α-Mn2O3 (No. 61) was studied in DFT-HSE06, where its total spin moment equals 0.00 μB per formula unit.

Within DFT-r2SCAN, O5 Sn1 Ti2 (No. 63) is found to have a total magnetic moment of 0.00 μB per formula unit.

Within DFT-r2SCAN, V4GaAsN2 (P-6m2) is found to have a magnetic moment of 0.41 μB/formula unit.

Ba3 O9 Tb4 (No. 4) was studied in DFT-r2SCAN (remark: 4f moments left out), where its magnetic moment per formula unit equals 0.00 μB.